With r2SCAN, we obtain for CeAc2CuS5 in Cmc21 a cell volume per atom of 24.4 Å3/atom.